{"compound": "YAgSnTe3", "space_group": "P21/m", "method": "HSE06 hybrid DFT", "lattice constant a [Å]": 8.870, "lattice constant b [Å]": 4.330, "lattice constant c [Å]": 9.779, "density [g/cm³]": 6.362, "mean distance to the nearest neighbour [Å]": 2.985, "β of the conventional cell [°]": 104.0}
{"compound": "In₂Ga₂SSe₃", "space_group": "R3m, No. 160", "method": "HSE06+D3(BJ)", "calculated smallest direct gap [eV]": 1.318, "hole mass (harmonic mean over directions) [m_e]": 0.312}